Computed values

With DFT (PBEsol), we obtain for Cd$_{2}$TaN$_{3}$ in C2/m a volume of 12.4 Å³/atom.